Computed values

## Mn2 O6 Sc1 [P-31m, trigonal]
r²SCAN+U results
magnetic moment at the Mn site: 2.54 μB
magnetic moment at the Sc site: 0.03 μB
magnetic moment at the O site: -0.14 μB

## Ga1 Nb6 Pt1 [Pm-3, cubic]
r2SCAN results
magnetic moment at the Nb site: 0.09 μB
magnetic moment at the Pt site: 0.09 μB